{"formula": "SiSeS", "sg": "Cmmm", "case": "at 600 K", "xc": "r2SCAN+rVV10", "50% quantile of the κ_L-weighted phonon frequency distribution [1/cm]": 92, "90% quantile of the κ_L-weighted phonon frequency distribution [1/cm]": 370}